- ScInGeSiO7 in P1: MACE-MPA-0 (machine-learned potential) unit cell volume (Z = 1) 139.4 Å³, volume per atom 12.68 Å³
- ScInGaN₃ in P3m1, no. 156: DFT-PBE unit cell volume (Z = 1) 85.03 Å³
- Al₃B₅N₅P₃ in P3m1, no. 156: r²SCAN+rVV10 unit cell volume (16 atoms) 168.4 Å³
- V₂O₂(OH)₃ in Cm, no. 8: r²SCAN+D4 unit cell volume (Z = 2) 170.0 Å³